Simulation summary

monoclinic Ba3CoC4 (space group C2/m, monoclinic) by PBEsol+DMFT -> Sommerfeld parameter γ 25.632 mJ/(mol K²)
Mg2Pd9Au (space group P4/mmm) by r2SCAN meta-GGA -> convex hull distance ΔE_hull 17 meV per atom, E_coh per atom 3.98 eV atom⁻¹, electronic DOS g(EF) 0.89 per eV per atom, γ_bare 25.1 mJ/(mol K²), density 10.9 g/cc, DFT+SOC formation energy -0.339 eV atom⁻¹
tetragonal zinc orthogermanate (Zn2GeO4) (space group P4_122, tetragonal) by r2SCAN meta-GGA -> S_vib at 50 K 6.3 J/(mol K), S_vib at 100 K 28.0 J/(mol K), S_vib at 200 K 80.5 J/(mol K), S_vib at 298 K 127.4 J/(mol K), S_vib at 600 K 231.7 J/(mol K), S_vib at 1000 K 316.4 J/(mol K); vs measured: Zn2GeO4 (R-3): standard entropy = 145.12 J/(mol K) (298.15 K)
tetragonal DyB2C2 (space group P4/mbm, tetragonal) by r2SCAN meta-GGA -> convex hull distance ΔE_hull 0.0 meV per atom, electronic DOS g(EF) 0.17 per eV per atom, γ_bare 2.05 mJ/(mol K²), density 6.83 g/cc
ω-columbium (Nb) by r2SCAN meta-GGA -> convex hull distance ΔE_hull 189 meV per atom, E_coh per atom 6.24 eV atom⁻¹, electronic DOS g(EF) 0.90 per eV per atom, γ_bare 2.13 mJ/(mol K²), density 8.40 g/cc; vs measured: Nb (Im-3m): Sommerfeld coefficient = 7.8 mJ/(mol K²) (normal state, low-temperature specific heat), density = 8.6 g/cm³ (fibre); Nb (bcc, Im-3m): cohesive energy = 173 kcal/mol (heat of sublimation)
orthorhombic EuAg5In (space group Pnma, orthorhombic) by r2SCAN meta-GGA -> convex hull distance ΔE_hull 0.0 meV per atom, E_coh per atom 2.92 eV atom⁻¹, electronic DOS g(EF) 0.43 per eV per atom, γ_bare 7.14 mJ/(mol K²), density 9.15 g/cc
cubic ScRu3C (space group Pm-3m, cubic) by r2SCAN meta-GGA -> S_vib at 50 K 6.0 J/(mol K), S_vib at 100 K 33.0 J/(mol K), S_vib at 200 K 86.0 J/(mol K), S_vib at 298 K 126.0 J/(mol K), S_vib at 600 K 205.0 J/(mol K), S_vib at 1000 K 267.0 J/(mol K)
monoclinic scandium orthoaluminate (ScAlO3) (space group P2_1/m, monoclinic) by r2SCAN meta-GGA -> S_vib at 50 K 1.5 J/(mol K), S_vib at 100 K 10.0 J/(mol K), S_vib at 200 K 39.0 J/(mol K), S_vib at 298 K 68.5 J/(mol K), S_vib at 600 K 139.5 J/(mol K), S_vib at 1000 K 199.0 J/(mol K)
orthorhombic yttrium (Y) (space group Fmm2, orthorhombic) by r2SCAN meta-GGA -> convex hull distance ΔE_hull 49 meV per atom, E_coh per atom 4.07 eV atom⁻¹, electronic DOS g(EF) 1.10 per eV per atom, γ_bare 2.58 mJ/(mol K²), density 4.40 g/cc; vs measured: Y (P63/mmc): cohesive energy = 4.4 eV per atom, Sommerfeld coefficient = 8.2 mJ/(mol K²); Y (hcp, P63/mmc): density = 4.47 g/cm³ (293 K)
amorphous Ge48Te37S15 by r2SCAN+rVV10 (remark: a learned potential made the glass) -> S_vib at room temperature 5.06 k_B per atom, zero-point vibrational energy (ZPVE) 24.9 meV per atom
amorphous Si68Mg32 oxide by r2SCAN+rVV10 (remark: a learned potential made the glass) -> S_vib at room temperature 1.78 k_B per atom, zero-point vibrational energy (ZPVE) 96.6 meV per atom
ZrMn6Ga2Sn4 (space group P6/mmm) by r2SCAN meta-GGA -> convex hull distance ΔE_hull 50 meV per atom, E_coh per atom 3.52 eV atom⁻¹, electronic DOS g(EF) 0.56 per eV per atom, γ_bare 17.2 mJ/(mol K²), density 7.36 g/cc, DFT+SOC formation energy -0.156 eV atom⁻¹
trigonal copper indium selenide (CuInSe2) (space group P3m1, trigonal) by r2SCAN+rVV10 -> constant-volume heat capacity at 50 K 41.2 J/(mol K), constant-volume heat capacity at 100 K 72.4 J/(mol K), constant-volume heat capacity at 200 K 91.2 J/(mol K), constant-volume heat capacity at 298 K 95.6 J/(mol K), constant-volume heat capacity at 600 K 98.8 J/(mol K), constant-volume heat capacity at 1000 K 99.2 J/(mol K)
Pd4Ni4Pt (space group I4/mmm) by PBEsol+DMFT -> Sommerfeld parameter γ 113.85 mJ/(mol K²)
zirconium tin carbide MAX phase (Zr2SnC) by r2SCAN meta-GGA -> constant-volume heat capacity at 50 K 20.8 J/(mol K), constant-volume heat capacity at 100 K 48.8 J/(mol K), constant-volume heat capacity at 200 K 74.4 J/(mol K), constant-volume heat capacity at 298 K 85.6 J/(mol K), constant-volume heat capacity at 600 K 95.6 J/(mol K), constant-volume heat capacity at 1000 K 98.0 J/(mol K)
orthorhombic Ca2AgSi3 (space group Fmmm, orthorhombic) by r2SCAN meta-GGA -> convex hull distance ΔE_hull 0.0 meV per atom, E_coh per atom 4.02 eV atom⁻¹, electronic DOS g(EF) 0.13 per eV per atom, γ_bare 1.80 mJ/(mol K²), density 3.51 g/cc